First-principles data

| compound | symmetry | functional | remark | result |
|---|---|---|---|---|
| tetragonal Ce<sub>2</sub>Se<sub>2</sub>BrCl | No. 115 | HSE | another spin order may be lower | magnetic moment 2.00 μB/formula unit |
| cubic ZnNiCoGe | No. 216 | HSE12s | - | net moment per formula unit 1.78 μB |
| rhombohedral Sn<sub>2</sub>Ba<sub>6</sub>NBr | No. 148 | r²SCAN | - | net magnetic moment per formula unit 0.00 μB |
| MgTeO3 | R-3 | r²SCAN | - | total spin moment 0.00 μB per formula unit |
| orthorhombic SnMg<sub>2</sub>S<sub>4</sub> | No. 62 | r²SCANh | - | total magnetic moment 0.00 μB/formula unit |
| monoclinic TaHf<sub>3</sub>N<sub>5</sub> | No. 8 | r²SCAN | - | net magnetic moment 0.00 μB/formula unit |
| hexagonal VTiS<sub>2</sub>Te<sub>2</sub> | No. 187 | r²SCAN+rVV10+SOC | another spin order may be lower | magnetic moment 1.20 μB per formula unit |
| monoclinic AuLa<sub>4</sub>AsTe<sub>2</sub> | No. 10 | r²SCAN+rVV10 | - | magnetic moment per formula unit 0.59 μB |
| monoclinic LiNaSi<sub>2</sub>O<sub>5</sub> | No. 7 | r²SCAN | - | net moment per formula unit 0.00 μB |
| SrTh(BO3)2 | Pmn21 | HSE | - | magnetic moment per formula unit 0.00 μB |
| tetragonal Al<sub>8</sub>Cr<sub>4</sub>La | No. 139 | r²SCAN | - | total spin moment 0.00 μB/formula unit |
| La5Co3Te4 | R-3m | r²SCAN | - | total spin moment 2.55 μB per formula unit |
| B2 PdBe | Pm-3m | r²SCAN | - | net magnetic moment 0.00 μB per formula unit |
| tetragonal AgCoTi<sub>4</sub> | No. 123 | GGA-PBEsol | - | total magnetic moment per formula unit 0.33 μB |
| orthorhombic InCdPS | No. 31 | r²SCAN | - | magnetic moment 0.00 μB/formula unit |
| tetragonal Al<sub>3</sub>AuLa | No. 107 | r²SCAN | - | total magnetic moment 0.00 μB per formula unit |
| CoPt3O4 | C2/m | r²SCAN+U | the magnetic order is undecided | total spin moment 0.00 μB/formula unit |
| NiBiO4 | I41md | HSE | - | total magnetic moment per formula unit 1.00 μB |
| HfRuSi | Ima2 | GGA-PBE | - | total magnetic moment per formula unit 0.00 μB |
| monoclinic PuHgLiO<sub>5</sub> | No. 15 | r²SCAN | - | magnetic moment 0.00 μB per formula unit |
| L10 FeNi | No. 123 | DFT-LDA | - | magnetic moment 3.12 μB per formula unit |
| Tl2FeVF6 | I4/mmm | r²SCAN+U | - | magnetic moment 0.00 μB/formula unit |
| Ba8Ag2AuN | P2/m | r²SCAN | - | total spin moment 0.58 μB/formula unit |
| tetragonal Co<sub>2</sub>CaSi<sub>2</sub> | No. 139 | r²SCAN | - | total spin moment per formula unit 0.00 μB |